Calculated properties

AlScO3 perovskite | DFT (r2SCAN) | elastic constant (C44) 127 GPa | elastic constant (C55) 120 GPa | elastic constant (C66) 168 GPa
CuCaTlCl4 [P21/m] | r2SCAN+rVV10 | nearest neighbours (Cu–Cl) 2.23 Å | nearest neighbours (Ca–Cl) 2.70 Å | nearest neighbours (Tl–Cl) 3.02 Å
PdMgSr [Pnma] | DFT (r2SCAN) | plasma frequency 3.91 eV | rms Fermi velocity 6.13 ×10⁵ m/s | resistivity times mean free path 20.8 ×10⁻¹⁶ Ω m² | lowest plasma frequency 3.48 eV | highest plasma frequency 4.24 eV | resistivity times mean free path along best axis 17.5 ×10⁻¹⁶ Ω m²
CuTbB5O10 [Ibam], T = 600 K | DFT (r2SCAN) | lattice thermal conductivity (a) 1.4 W/(m K) | lattice thermal conductivity (b) 2.9 W/(m K) | lattice thermal conductivity (c) 5.2 W/(m K)
RbPrZnS3 [Pnma] | r2SCAN+rVV10 | volume 24 Å³ per atom
MnNb2O6 [C2/m] | r2SCAN+U | shear modulus 49.7 GPa | Young's modulus 130 GPa | Poisson ratio 0.31 | density 4.88 g/cm³ | hydrostatic bulk modulus 113 GPa | universal anisotropy index 0.74 [experiment: MnNb2O6 (manganocolumbite, Pbcn): density = 5.28 g/cm³]
HfP2Se6 [R3] | r2SCAN+rVV10 | shear modulus 13.5 GPa | Young's modulus 32.7 GPa | Poisson ratio 0.21 | density 4.91 g/cm³ | hydrostatic bulk modulus 16.7 GPa | universal anisotropy index 1.9
Na4(AsO4)(OH) [Pnma] | DFT (r2SCAN) | gap slope with pressure 53.5 meV/GPa | theoretical gap slope with log volume -2.72 eV | theoretical least direct gap slope with log volume -2.81 eV | hydrostatic bulk modulus 50.8 GPa
PtSiSb [Pbca], interstitial hydrogen (H(i)) | DD-RSH-CAM | transition level above valence band (+1/0) 0.16 eV | transition level below conduction band (+1/0) 0.00 eV
InDy3N [Pm-3m] | DFT (r2SCAN) | rms displacement along one axis at 0 K (Dy) 0.033 Å | rms displacement along one axis at 0 K (In) 0.038 Å | rms displacement along one axis at 0 K (N) 0.056 Å
Ir2BaAsP [I4mm] | DFT (r2SCAN) | elastic constant (C11) 223 GPa | elastic constant (C12) 95.1 GPa | elastic constant (C13) 55.5 GPa | elastic constant (C33) 117 GPa | elastic constant (C44) 31.9 GPa | elastic constant (C66) 107 GPa
LaBO3 [R-3c] | r2SCAN+rVV10 | density 4.73 g/cm³ | energy above competing phases 82 meV/atom | cohesive energy 7.10 eV/atom [experiment: LaBO3 (high-temperature monoclinic, P21/m): density = 5.06 g/cm³ (directly measured density)]